DFT results

- monoclinic YLa3O6 (C2/m), gap: HSE06, wavelength: 420, thickness: 500: an independent-particle absorption spectrum (r2SCAN, shifted to HSE06's gap) calculated height of the onset of absorption above the band gap 0.38 eV, refractive index at 420 nm 2.10, birefringence at 420 nm 0.033
- trigonal GaIn2AsSe3 (P3m1): an independent-particle absorption spectrum (r2SCAN, shifted to HSE06's gap) calculated height of the onset of absorption above the band gap 0.33 eV, birefringence at 589 nm 0.240, refractive index at 589 nm 3.34